Simulation summary

DFT (PBE) predicts that TiV2NbO8 (Cmmm) has a unit cell volume (Z = 2) of 258.3 Å³.